First-principles data

Compound, Symmetry, Theory, Formation energy [eV per atom]
LaCu9Al2, I41/amd, r2SCAN, -0.20
monoclinic Pr5C2Br9, P21/c, r²SCAN+rVV10, -1.80
triclinic C24H20Br2O6, P-1, r²SCAN+rVV10, -0.20
rhombohedral Li8Pb3, R-3m, r2SCAN, -0.40